| Compound | Space group | Theory | Remark | Result |
|---|---|---|---|---|
| orthorhombic CaVO₃ | - | HSE06 hybrid DFT | - | unit cell volume (Z = 4) 209.2 Å³; volume per atom 10.46 Å³ |
| ScGe2SbSe5 | P3m1 | rev-vdW-DF2 | - | volume of the unit cell 217.2 Å³; number of formula units Z 1 |
| Au (gold) | I4/mmm | EAM (force field) | - | cell volume 33.71 Å³; number of atoms in the cell 2; volume per atom 16.86 Å³ |
| Cu1 Fe1 O6 Te1 | P4₂nm | r2SCAN+U | - | unit cell volume 189.5 Å³; number of formula units Z 2 |
| orthorhombic platinum monosilicide | Pnma | MACE-MPA-0 (machine-learned potential) | - | conventional cell volume 121.4 Å³; number of formula units Z 4 |
| Cu2 Ni1 W1 | P4mm | HISS | - | volume of the conventional unit cell 49.59 Å³; number of atoms in the cell 4 |
| Cd1 O3 Pd1 | Cc | DFT (PBEsol) | - | cell volume 262.0 Å³; number of formula units Z 4; volume per atom 13.10 Å³ |
| In2ScN3 | P-3m1 | DFT (PBEsol) | - | unit cell volume (Z = 1) 72.23 Å³ |
| Cs1 F6 Hg1 V1 | Imma | PBE+U | - | conventional cell volume (36 atoms) 655.6 Å³ |
| Zr2Os2Si | C2/c | DFT (PBE) | - | volume of the conventional unit cell (20 atoms) 364.2 Å³ |
| Mo1 Nb1 S4 | R3m | GFN1-xTB (tight binding) | doubtful: it relaxed to a cell whose proportions differ from the given one's by over 8% | conventional cell volume (hexagonal axes, 18 atoms) 301.8 Å³ |
| SrAg2IrF8 | P2/m | SevenNet-l3i5 (machine-learned potential) | doubtful: it relaxed to a cell whose proportions differ from the given one's by over 8% | unit cell volume (Z = 1) 197.3 Å³ |
| C₄H₈N₆O₂ | P2₁/c | r2SCAN+rVV10 | - | unit cell volume 664.0 Å³; number of formula units Z 4; volume per atom 8.300 Å³ |
| Ag1 Cd6 Cu11 Ge5 Po1 Te24 | P1 | HSEsol | - | unit cell volume 1375 Å³; number of atoms in the cell 48; volume per atom 28.65 Å³ |
| Ag1 Lu1 Se3 Sr1 | Cmcm | DFT (PBEsol) | - | cell volume V 576.5 Å³; number of formula units Z 4 |
| B4 Fe3 Ni1 | Pm | DFT (PBE) | - | volume of the conventional unit cell (Z = 1) 63.92 Å³; volume per atom 7.990 Å³ |
| Hf2 O6 Ti1 | P2₁/c | HSE06 hybrid DFT | - | cell volume V (36 atoms) 398.9 Å³ |
| B4 C4 Sc1 Sr1 | P4/m | PET-OMat-S (machine-learned potential) | - | cell volume 105.4 Å³; number of atoms in the cell 10 |
| Mo1 Pd1 | R-3m | OFR2 | - | unit cell volume (hexagonal axes, 6 atoms) 89.35 Å³; volume per atom 14.89 Å³ |
| CrB-type nickel monoboride | - | DFT (PBEsol) | - | unit-cell volume (8 atoms) 62.72 Å³ |
| Ba1 Mg2 Si2 | I4/mmm | r2SCAN meta-GGA | - | volume of the unit cell 237.8 Å³; number of formula units Z 2 |
| Rh2 Te4 Ti1 | C2/m | r2SCAN+rVV10 | - | volume of the conventional unit cell (14 atoms) 326.6 Å³; volume per atom 23.33 Å³ |
| B7 Co5 Ni3 | Imm2 | r2SCAN meta-GGA | - | unit-cell volume (30 atoms) 240.6 Å³ |
| Ge2 Mo3 Zr1 | I4mm | r2SCAN meta-GGA | - | volume of the unit cell (Z = 2) 204.5 Å³; volume per atom 17.04 Å³ |